Q: What does r2SCAN meta-GGA give for orthorhombic V2WCr3 (Cmmm)?
A: The magnetisation is 0.20 T and the spin polarisation at Fermi level is -55 %.

Task: estimate the optB88-vdW result for Nb substituting for Sc in Sc2Zn3In3 (Pmmm) (25% Nb).
Answer: density of states within about 0.4 eV of the Fermi level 0.384 states/eV per atom

Task: estimate the r2SCAN meta-GGA result for tetragonal Sc5RuPt4 (P4/mmm).
Answer: mean Bader basin volume (Sc) 10.0 Å³, mean Bader basin volume (Ru) 23.2 Å³ and mean Bader basin volume (Pt) 25.1 Å³

Q: What does r2SCAN meta-GGA give for MgRhIrAl (F-43m) (remark: metallic, and in good metals electrons carry most of the heat)?
A: The electronic thermal conductivity by Wiedemann Franz at 300 K is 310 W/(m K), the bulk over shear modulus is 1.73, the longitudinal sound speed is 5.70 km/s, the transverse sound speed is 3.25 km/s, the mean sound speed is 3.62 km/s, the Debye temperature is 448 K and the minimum lattice thermal conductivity is 1.2 W/(m K).